DFT results

When La2Zn5Ge (lanthanum zinc germanide) (space group Cmcm) is calculated with r2SCAN meta-GGA, the mean Bader basin volume (La) is 22.7 Å³, the mean Bader basin volume (Zn) is 18.1 Å³ and the mean Bader basin volume (Ge) is 27.6 Å³.

We ran r2SCAN+rVV10 on BaBi5 (space group Cmmm) and found that its mean Bader basin volume (Ba) is 28.3 Å³ and its mean Bader basin volume (Bi) is 34.6 Å³.

When F2 O2 Sn3 (space group Pnma) is calculated with r2SCAN+rVV10, the mean Bader basin volume (Sn) is 25.6 Å³, the mean Bader basin volume (O) is 13.2 Å³ and the mean Bader basin volume (F) is 17.8 Å³.

When MnSO3 (space group P21/c) is calculated with r2SCAN+U, the mean Bader basin volume (Mn) is 11.0 Å³, the mean Bader basin volume (S) is 13.7 Å³ and the mean Bader basin volume (O) is 14.3 Å³.

When Ca6Co5O15 (calcium cobalt oxide) (space group C2) is calculated with r2SCAN+U, the mean Bader basin volume (Ca) is 11.7 Å³, the mean Bader basin volume (Co) is 6.9 Å³ and the mean Bader basin volume (O) is 12.6 Å³.

When Hf3Ti2In3 intermetallic (space group P6_3/mcm) is calculated with r2SCAN meta-GGA, the mean Bader basin volume (Hf) is 19.3 Å³, the mean Bader basin volume (Ti) is 13.0 Å³ and the mean Bader basin volume (In) is 27.3 Å³.

When Y4Ru7Ge6 (yttrium ruthenium germanide) (space group Im-3m) is calculated with r2SCAN meta-GGA, the mean Bader basin volume (Y) is 13.6 Å³, the mean Bader basin volume (Ru) is 18.5 Å³ and the mean Bader basin volume (Ge) is 17.6 Å³.

When Pt2AuIn4 intermetallic (space group R-3m) is calculated with r2SCAN meta-GGA, the mean Bader basin volume (Pt) is 24.6 Å³, the mean Bader basin volume (Au) is 25.0 Å³ and the mean Bader basin volume (In) is 19.5 Å³.

When C10H10CuN2O4 (space group P-1) is calculated with r2SCAN+rVV10, the mean Bader basin volume (N) is 17.3 Å³, the mean Bader basin volume (H) is 6.6 Å³, the mean Bader basin volume (Cu) is 9.2 Å³, the mean Bader basin volume (C) is 9.3 Å³ and the mean Bader basin volume (O) is 15.8 Å³.

When tetragonal ADA (NH6AsO4) is calculated with r2SCAN meta-GGA, the mean Bader basin volume (N) is 14.5 Å³, the mean Bader basin volume (H) is 2.3 Å³, the mean Bader basin volume (As) is 8.2 Å³ and the mean Bader basin volume (O) is 17.8 Å³.

When Sc8Fe2Pd intermetallic (space group C2/m) is calculated with r2SCAN meta-GGA, the mean Bader basin volume (Sc) is 15.1 Å³, the mean Bader basin volume (Fe) is 34.9 Å³ and the mean Bader basin volume (Pd) is 39.4 Å³.

When C8H14O5 (space group P21) is calculated with r2SCAN+rVV10, the mean Bader basin volume (C) is 7.0 Å³, the mean Bader basin volume (H) is 5.8 Å³ and the mean Bader basin volume (O) is 13.6 Å³.

When Ni8Si2P (space group C2/m) is calculated with r2SCAN meta-GGA, the mean Bader basin volume (Ni) is 10.8 Å³, the mean Bader basin volume (Si) is 10.3 Å³ and the mean Bader basin volume (P) is 12.0 Å³.

We ran r2SCAN+rVV10 on B1 Ba3 P1 S7 (space group Pnma) and found that its mean Bader basin volume (Ba) is 26.5 Å³, its mean Bader basin volume (B) is 4.7 Å³, its mean Bader basin volume (P) is 9.8 Å³ and its mean Bader basin volume (S) is 30.4 Å³.

When Sr4GaNbO8 (strontium gallium niobium oxide) (space group P2_1/c) is calculated with r2SCAN meta-GGA, the mean Bader basin volume (Sr) is 16.9 Å³, the mean Bader basin volume (Ga) is 9.2 Å³, the mean Bader basin volume (Nb) is 8.8 Å³ and the mean Bader basin volume (O) is 15.2 Å³.

We ran r2SCAN+rVV10 on As2 Cs2 Te5 (space group P-1) and found that its mean Bader basin volume (Cs) is 40.4 Å³, its mean Bader basin volume (As) is 27.0 Å³ and its mean Bader basin volume (Te) is 42.8 Å³.